Mn3O4 in Fd-3m was studied in PBEsol, where its unit-cell volume (56 atoms) equals 552.0 Å³ and its volume per atom equals 9.857 Å³. Li5Ti8O16 in P1 was studied in r2SCAN, where its unit-cell volume (Z = 1) equals 279.6 Å³. Within PET-MAD-S 1.6 (machine-learned potential), Sn3S2Se in P-3m1 is found to have a unit-cell volume of 153.6 Å³ and a number of atoms in the cell of 6. Within HSE06+D3(BJ), Bi3SbSe6 in R3m is found to have a unit-cell volume (hexagonal axes, 30 atoms) of 804.3 Å³. Within r2SCAN+rVV10, Ga2Ca3As2Te2 in R-3m is found to have a unit-cell volume (hexagonal axes, 27 atoms) of 715.0 Å³. VZrHf2N4 in Pmm2 was studied in r2SCAN+SOC, where its unit-cell volume (8 atoms) equals 88.20 Å³. NiTaSi in Pnma was studied in SevenNet-l3i5 (machine-learned potential), where its unit-cell volume equals 162.4 Å³, its number of formula units Z equals 4 and its volume per atom equals 13.53 Å³. Within r2SCAN, PdNi7S16 in R-3 is found to have a unit-cell volume (hexagonal axes) of 1124 Å³ and a number of formula units Z of 3. Within PBEsol, Cd4S3 in R-3m is found to have a unit-cell volume (hexagonal axes) of 433.8 Å³ and a number of atoms in the cell of 21. Ga6NiCe in P4/mmm was studied in r2SCAN, where its unit-cell volume equals 141.5 Å³, its number of formula units Z equals 1 and its volume per atom equals 17.69 Å³. Within PBE, Al5Cu3AuAg in Cm is found to have a unit-cell volume (20 atoms) of 310.8 Å³ and a volume per atom of 15.54 Å³. Si7Ge in P-43m was studied in PET-MAD-S 1.6 (machine-learned potential), where its unit-cell volume equals 163.7 Å³ and its number of formula units Z equals 1. Ag2SrSiS3Se in P1 was studied in HSE06, where its unit-cell volume equals 183.9 Å³ and its number of atoms in the cell equals 8. IrPt2Al4 in C2/m was studied in r2SCAN, where its unit-cell volume equals 212.1 Å³, its number of formula units Z equals 2 and its volume per atom equals 15.15 Å³. Within rVV10, TaPt3Se8 in C2/m is found to have a unit-cell volume of 547.6 Å³, a number of formula units Z of 2 and a volume per atom of 22.82 Å³. Within r2SCAN, Mo2TiHfSi8 in Pm is found to have a unit-cell volume of 176.8 Å³, a number of formula units Z of 1 and a volume per atom of 14.73 Å³. Within PBEsol, CoNi7B4 in Cmm2 is found to have a unit-cell volume (24 atoms) of 203.2 Å³. HgCdSSe in P222_1 was studied in r2SCAN, where its unit-cell volume equals 220.0 Å³ and its number of formula units Z equals 2. ZrSc4Mg in P4/mmm was studied in PBEsol, where its unit-cell volume equals 138.2 Å³ and its number of formula units Z equals 1. Ga4Cu3Ca in P4/mmm was studied in r2SCAN, where its unit-cell volume equals 134.6 Å³ and its number of formula units Z equals 1. Au2Ca8N3 in C2/m was studied in r2SCAN, where its unit-cell volume (Z = 2) equals 626.6 Å³. Within PBE, BN in F-43m is found to have a unit-cell volume (Z = 4) of 47.61 Å³ and a volume per atom of 5.951 Å³. CuAu3 in Pm-3m was studied in PET-MAD-S 1.6 (machine-learned potential), where its unit-cell volume (4 atoms) equals 65.03 Å³. Within r2SCANh, TcZr3Y11NaO24 in P1 is found to have a unit-cell volume of 579.6 Å³ and a number of atoms in the cell of 40.